B2 NiAl
functional: SCAN
unit cell volume: 23.07 Å³
number of atoms in the cell: 2

TaPt2Ag (P4/mmm, no. 123)
functional: DFT-PBEsol
unit cell volume: 64.18 Å³
number of atoms in the cell: 4

Zr2CoAs4 (P-4m2, no. 115)
functional: OFR2
unit cell volume (7 atoms): 123.7 Å³

t-ZrO2
functional: DFT (r2SCAN)
unit cell volume (Z = 2): 67.85 Å³

Ge3Si4C3 (R3m)
functional: PET-OMAD-S (machine-learned potential)
unit cell volume (hexagonal axes, Z = 3): 442.9 Å³

Li2TiTeO6 (Pnn2, no. 34)
functional: r²SCAN+rVV10
unit cell volume: 206.6 Å³
number of formula units Z: 2

HfZr4TiSi4 (P4/m, no. 83)
functional: DFT (r2SCAN)
unit cell volume: 181.4 Å³
number of formula units Z: 1

HgOS (R3, no. 146)
functional: r²SCAN+rVV10
unit cell volume (hexagonal axes, 36 atoms): 703.1 Å³

KInGe2O6 (C2/c, no. 15)
functional: hybrid DFT (HSE06)
unit cell volume: 540.3 Å³
number of formula units Z: 4
volume per atom: 13.51 Å³

CoSb2 (I4/mcm, no. 140)
functional: HSEsol
unit cell volume: 217.6 Å³
number of formula units Z: 4
volume per atom: 18.13 Å³

ScTc2As (Cmcm, no. 63)
functional: DFT (r2SCAN)
unit cell volume (Z = 4): 253.8 Å³

GaAlAs2 (R-3m, no. 166)
functional: DFT (r2SCAN)
unit cell volume (hexagonal axes): 224.1 Å³
number of atoms in the cell: 12
volume per atom: 18.67 Å³

YAgPd4Bi2 (P4/mmm, no. 123)
functional: DFT-PBEsol
unit cell volume: 152.7 Å³
number of formula units Z: 1

LiMgPdSn (F-43m, no. 216)
functional: DFT (LDA)
unit cell volume: 256.4 Å³
number of formula units Z: 4

La3Al15Ti5O37 (Cc, no. 9)
functional: hybrid DFT (HSE06)
unit cell volume (Z = 4): 2488 Å³
volume per atom: 10.37 Å³

cubic SiB6
functional: B3LYP
unit cell volume (Z = 1): 70.84 Å³

MgCd2Te3 (P3m1, no. 156)
functional: DFT (r2SCAN)
unit cell volume: 208.4 Å³
number of atoms in the cell: 6
volume per atom: 34.73 Å³

Sc3Ga2N5 (I4/mmm, no. 139)
functional: PET-OMAD-S (machine-learned potential)
unit cell volume: 211.4 Å³
number of formula units Z: 2

CdMg4Se5 (I-4m2, no. 119)
functional: DFT-PBEsol
unit cell volume: 531.1 Å³
number of formula units Z: 2
volume per atom: 26.56 Å³

BaSr3Pd (Pm-3m, no. 221)
functional: mBEEF
unit cell volume: 239.5 Å³
number of atoms in the cell: 5
volume per atom: 47.89 Å³

Li2CuClBr2 (P3m1, no. 156)
functional: DFT (LDA)
unit cell volume (Z = 1): 105.8 Å³

AgMgO2 (I4/mcm, no. 140)
functional: DFT (r2SCAN)
unit cell volume: 193.4 Å³
number of formula units Z: 4

MnO (Pm)
functional: r²SCAN+U
unit cell volume: 129.2 Å³
number of formula units Z: 5

Pb5Se4Te (P-3m1, no. 164)
functional: DFT-PBEsol
unit cell volume (20 atoms): 726.5 Å³

KICl2 (Pbca, no. 61)
functional: r²SCAN+rVV10
unit cell volume (16 atoms): 506.1 Å³

Sc11Ir4Al9 (Cmmm)
functional: DFT (r2SCAN)
unit cell volume (Z = 2): 899.0 Å³
volume per atom: 18.73 Å³

Ta2MnIn (P4/mmm, no. 123)
functional: DFT (r2SCAN)
unit cell volume: 67.88 Å³
number of formula units Z: 1

PbSnSSe (P4/mmm, no. 123)
functional: DFT (LDA)
unit cell volume: 101.7 Å³
number of formula units Z: 1
volume per atom: 25.41 Å³

Ru5Sn2Si (I4/mmm, no. 139)
functional: PET-OMat-S (machine-learned potential)
remark: doubtful: it relaxed to a cell whose proportions differ from the given one's by over 8%
unit cell volume (Z = 2): 243.7 Å³

LiHg2GaS4 (Pmn21, no. 31)
functional: DFT (r2SCAN)
unit cell volume (Z = 2): 366.2 Å³

GaZr2MoN5 (C2/m, no. 12)
functional: DFT (r2SCAN)
unit cell volume: 437.0 Å³
number of atoms in the cell: 36
volume per atom: 12.14 Å³

KNaTe (F-43m, no. 216)
functional: DFT-PBE
unit cell volume: 477.2 Å³
number of atoms in the cell: 12